DFT results

DFT (r2SCAN) predicts that Nb4Ge2CN in P-3m1 (remark: metallic, and in good metals electrons carry most of the heat) has a B/G of 2.18, a longitudinal elastic wave velocity (v_l) of 6.50 km/s, a shear wave velocity of 3.47 km/s, a mean sound speed of 3.88 km/s, a Θ_D of 476 K and an amorphous limit of the lattice thermal conductivity of 1.3 W/(m·K).
DFT (r2SCAN) predicts that Ba2NiPdN in P4/mmm (remark: metallic, and in good metals electrons carry most of the heat) has a B/G of 2.21, a longitudinal elastic wave velocity (v_l) of 3.98 km/s, a shear wave velocity of 2.12 km/s, a mean sound speed of 2.36 km/s, a Θ_D of 247 K and an amorphous limit of the lattice thermal conductivity of 0.57 W/(m·K).
r2SCAN+rVV10 gives Y8Sn3AsTe4 in R-3m (remark: metallic, and in good metals electrons carry most of the heat) a B/G of 1.59, a longitudinal elastic wave velocity (v_l) of 4.40 km/s, a shear wave velocity of 2.57 km/s, a mean sound speed of 2.85 km/s, a Θ_D of 276 K and an amorphous limit of the lattice thermal conductivity of 0.56 W/(m·K).
DFT (r2SCAN) predicts that FeZn8 in I4/mmm (remark: metallic, and in good metals electrons carry most of the heat) has a B/G of 2.42, a longitudinal elastic wave velocity (v_l) of 4.51 km/s, a shear wave velocity of 2.33 km/s, a mean sound speed of 2.60 km/s, a Θ_D of 324 K and an amorphous limit of the lattice thermal conductivity of 0.89 W/(m·K).
DFT (r2SCAN) predicts that NbMnNiPt in Pmmm (remark: metallic, and in good metals electrons carry most of the heat) has a B/G of 1.84, a longitudinal elastic wave velocity (v_l) of 5.28 km/s, a shear wave velocity of 2.96 km/s, a mean sound speed of 3.30 km/s, a Θ_D of 407 K and an amorphous limit of the lattice thermal conductivity of 1.1 W/(m·K).
r2SCAN+rVV10 gives AgSn2SeS3 in R-3m (remark: metallic, and in good metals electrons carry most of the heat) a B/G of 4.47, a longitudinal elastic wave velocity (v_l) of 3.43 km/s, a shear wave velocity of 1.43 km/s, a mean sound speed of 1.61 km/s, a Θ_D of 167 K and an amorphous limit of the lattice thermal conductivity of 0.42 W/(m·K).
DFT (r2SCAN) predicts that Ta6W in R-3 (remark: metallic, and in good metals electrons carry most of the heat) has a B/G of 2.90, a longitudinal elastic wave velocity (v_l) of 4.31 km/s, a shear wave velocity of 2.09 km/s, a mean sound speed of 2.35 km/s, a Θ_D of 269 K and an amorphous limit of the lattice thermal conductivity of 0.70 W/(m·K).
DFT (r2SCAN) predicts that Sr3Ag2Fe2O5Se2 in I4/mmm has a B/G of 2.04, a longitudinal elastic wave velocity (v_l) of 5.01 km/s, a shear wave velocity of 2.72 km/s, a mean sound speed of 3.04 km/s, a Θ_D of 358 K and an amorphous limit of the lattice thermal conductivity of 0.91 W/(m·K).
DFT (r2SCAN) gives Gd7O12 in R-3 (remark: metallic, and in good metals electrons carry most of the heat) a B/G of 4.49, a longitudinal elastic wave velocity (v_l) of 4.83 km/s, a shear wave velocity of 2.00 km/s, a mean sound speed of 2.26 km/s, a Θ_D of 275 K and an amorphous limit of the lattice thermal conductivity of 0.82 W/(m·K).
DFT (r2SCAN) gives Zr2SnSiTe2 in P-4m2 (remark: metallic, and in good metals electrons carry most of the heat) a B/G of 1.57, a longitudinal elastic wave velocity (v_l) of 4.86 km/s, a shear wave velocity of 2.85 km/s, a mean sound speed of 3.16 km/s, a Θ_D of 332 K and an amorphous limit of the lattice thermal conductivity of 0.73 W/(m·K).
DFT (r2SCAN) predicts that Fe2Rh3Al in Cmmm (remark: metallic, and in good metals electrons carry most of the heat) has a B/G of 2.15, a longitudinal elastic wave velocity (v_l) of 6.10 km/s, a shear wave velocity of 3.27 km/s, a mean sound speed of 3.65 km/s, a Θ_D of 459 K and an amorphous limit of the lattice thermal conductivity of 1.3 W/(m·K).
DFT (r2SCAN) predicts that EuIrGe2 in Cmcm (remark: metallic, and in good metals electrons carry most of the heat) has a B/G of 3.20, a longitudinal elastic wave velocity (v_l) of 3.77 km/s, a shear wave velocity of 1.77 km/s, a mean sound speed of 1.99 km/s, a Θ_D of 217 K and an amorphous limit of the lattice thermal conductivity of 0.54 W/(m·K).
DFT (r2SCAN) gives Cu6NiGeS8 in F-43m (remark: metallic, and in good metals electrons carry most of the heat) a B/G of 3.17, a longitudinal elastic wave velocity (v_l) of 5.18 km/s, a shear wave velocity of 2.44 km/s, a mean sound speed of 2.75 km/s, a Θ_D of 315 K and an amorphous limit of the lattice thermal conductivity of 0.83 W/(m·K).
r2SCAN+U predicts that BiScCr2O6 in R3 has a B/G of 2.03, a longitudinal elastic wave velocity (v_l) of 6.55 km/s, a shear wave velocity of 3.57 km/s, a mean sound speed of 3.98 km/s, a Θ_D of 529 K and an amorphous limit of the lattice thermal conductivity of 1.5 W/(m·K).
DFT (r2SCAN) gives Sc5Sn2Sb2 in Cmce (remark: metallic, and in good metals electrons carry most of the heat) a B/G of 1.84, a longitudinal elastic wave velocity (v_l) of 4.83 km/s, a shear wave velocity of 2.71 km/s, a mean sound speed of 3.02 km/s, a Θ_D of 312 K and an amorphous limit of the lattice thermal conductivity of 0.69 W/(m·K).
DFT (r2SCAN) predicts that TiWSi in Pnma (remark: metallic, and in good metals electrons carry most of the heat) has a B/G of 1.79, a longitudinal elastic wave velocity (v_l) of 6.18 km/s, a shear wave velocity of 3.50 km/s, a mean sound speed of 3.89 km/s, a Θ_D of 468 K and an amorphous limit of the lattice thermal conductivity of 1.2 W/(m·K).
DFT (r2SCAN) predicts that zinc orthosilicate (Zn2SiO4) in R-3 has a B/G of 3.86, a longitudinal elastic wave velocity (v_l) of 6.60 km/s, a shear wave velocity of 2.90 km/s, a mean sound speed of 3.27 km/s, a Θ_D of 421 K and an amorphous limit of the lattice thermal conductivity of 1.3 W/(m·K). In the lab, it shows a Debye temperature of 815 K (willemite, 298 K, calorimetric, effective value from heat capacity at room temperature).
DFT (r2SCAN) predicts that Sc6Ga2CO in Fm-3m (remark: metallic, and in good metals electrons carry most of the heat) has a B/G of 1.26, a longitudinal elastic wave velocity (v_l) of 7.26 km/s, a shear wave velocity of 4.50 km/s, a mean sound speed of 4.97 km/s, a Θ_D of 575 K and an amorphous limit of the lattice thermal conductivity of 1.4 W/(m·K).
DFT (r2SCAN) predicts that NbWIrPt in Pmmm (remark: metallic, and in good metals electrons carry most of the heat) has a B/G of 1.83, a longitudinal elastic wave velocity (v_l) of 5.42 km/s, a shear wave velocity of 3.05 km/s, a mean sound speed of 3.39 km/s, a Θ_D of 405 K and an amorphous limit of the lattice thermal conductivity of 1.0 W/(m·K).
DFT (r2SCAN) predicts that Mg2(SO3)(SO4) in P-1 has a B/G of 2.28, a longitudinal elastic wave velocity (v_l) of 6.47 km/s, a shear wave velocity of 3.40 km/s, a mean sound speed of 3.80 km/s, a Θ_D of 483 K and an amorphous limit of the lattice thermal conductivity of 1.3 W/(m·K).
r2SCAN+U predicts that ZnFeSi2O6 in C2/c has a B/G of 1.79, a longitudinal elastic wave velocity (v_l) of 6.47 km/s, a shear wave velocity of 3.66 km/s, a mean sound speed of 4.07 km/s, a Θ_D of 540 K and an amorphous limit of the lattice thermal conductivity of 1.5 W/(m·K).
DFT (r2SCAN) predicts that NbCo3 in R-3m (remark: metallic, and in good metals electrons carry most of the heat) has a B/G of 3.38, a longitudinal elastic wave velocity (v_l) of 5.93 km/s, a shear wave velocity of 2.73 km/s, a mean sound speed of 3.08 km/s, a Θ_D of 402 K and an amorphous limit of the lattice thermal conductivity of 1.2 W/(m·K).
r2SCAN+U gives ScMoF6 in Fm-3m a B/G of 2.57, a longitudinal elastic wave velocity (v_l) of 6.98 km/s, a shear wave velocity of 3.53 km/s, a mean sound speed of 3.96 km/s, a Θ_D of 460 K and an amorphous limit of the lattice thermal conductivity of 1.2 W/(m·K).
DFT (r2SCAN) predicts that ordered Ta0.5Nb0.5O2 in Cmmm (remark: metallic, and in good metals electrons carry most of the heat) has a B/G of 2.43, a longitudinal elastic wave velocity (v_l) of 7.13 km/s, a shear wave velocity of 3.67 km/s, a mean sound speed of 4.11 km/s, a Θ_D of 538 K and an amorphous limit of the lattice thermal conductivity of 1.6 W/(m·K).